## FeB-type hafnium monosilicide
PBE results
unit cell volume (Z = 4): 137.5 Å³
volume per atom: 17.19 Å³

## silver manganese oxide (AgMnO2) [#2]
PET-OMat-S (machine-learned potential) results
unit cell volume (4 atoms): 52.73 Å³

## InS (indium monosulfide) [#63]
rev-vdW-DF2 results
unit cell volume: 422.9 Å³
number of formula units Z: 8

## Zr2Pb4C3Ge3 [#156]
r2SCAN results
unit cell volume: 273.8 Å³
number of atoms in the cell: 12

## Zn2TaN3 [Cmc21]
HSE06+D3 results
unit cell volume: 296.4 Å³
number of formula units Z: 4
volume per atom: 12.35 Å³

## Y-Ni-Ga compound Y3NiGa10 [#47]
r2SCAN results
unit cell volume: 261.4 Å³
number of atoms in the cell: 14

## SrPdRuGe2 [I-4m2]
PBEsol results
unit cell volume (Z = 2): 188.4 Å³

## Cs2PbF2Cl2 [I4/mmm]
PBEsol results
unit cell volume (Z = 2): 407.4 Å³

## rubidium gold carbide (RbAuC2) [#131]
MS2 results
unit cell volume: 217.4 Å³
number of formula units Z: 2
volume per atom: 27.18 Å³

## Ta4Al2CN [#149]
PBEsol results
unit cell volume: 334.4 Å³
number of atoms in the cell: 24

## Ti48PbSi15 [P-6m2]
r2SCAN results
unit cell volume (64 atoms): 1001 Å³

## CSi5 [Imm2]
LDA results
unit cell volume (Z = 2): 189.7 Å³
volume per atom: 15.80 Å³

## silver cadmium indium antimonide (AgCdInSb2) [#36]
PET-MAD-S 1.6 (machine-learned potential) results
remark: doubtful: it relaxed to a cell whose proportions differ from the given one's by over 8%
unit cell volume (Z = 4): 537.2 Å³

## AgCuHgGeS4 [#82]
r2SCAN results
unit cell volume: 342.8 Å³
number of formula units Z: 2

## KBSiS4 [#82]
PBEsol results
unit cell volume: 308.1 Å³
number of atoms in the cell: 14
volume per atom: 22.01 Å³

## bismuth molybdenum oxide (Bi2MoO6) [#41]
r2SCAN results
unit cell volume: 506.9 Å³
number of atoms in the cell: 36
volume per atom: 14.08 Å³